formula; symmetry; theory; result
CoPtNi2Si4; Pm; GGA-PBEsol; "cell volume V 99.90 Å³; number of atoms in the cell 8"
Cd3SnSSe3; Cm, No. 8; r²SCAN; "unit cell volume 373.1 Å³; number of atoms in the cell 16; volume per atom 23.32 Å³"
LaPtCu2; R3m; r²SCAN; unit cell volume (hexagonal axes, 12 atoms) 233.6 Å³
Ta5Nb2; R-3m, No. 166; GGA-PBEsol; unit cell volume (hexagonal axes, Z = 3) 370.0 Å³
A15 tantalum metal; -; GGA-PBE; "unit-cell volume (8 atoms) 149.8 Å³; volume per atom 18.73 Å³"
Ba2Ag2ZnO2Se2; I4/mmm, No. 139; GGA-PBEsol; "unit-cell volume 346.8 Å³; number of atoms in the cell 18"
eta-AuSn4; Ccce, No. 68; MACE-MPA-0 (machine-learned potential); unit cell volume (20 atoms) 524.1 Å³
Y4SbSe3; I4/mmm; GGA-PBEsol; "conventional cell volume (16 atoms) 392.5 Å³; volume per atom 24.53 Å³"